With r2SCAN, we obtain for Al3MgSc12 (space group P4/mmm) a magnetisation of 0.22 T and a spin polarisation at Fermi level of 53 %.

With r2SCAN+U, we obtain for Cu3Fe4O12Zn (space group Im-3) a magnetisation of 0.54 T and a spin polarisation at Fermi level of 100 %.

Calculations on CsRbWF6 (space group P-31c) with r2SCAN+U yield a magnetisation of 0.11 T.

Calculations on AgMoCl6 (space group R-3) with r2SCAN+U+rVV10 yield a magnetisation of 0.064 T and a spin polarisation at Fermi level of 100 %.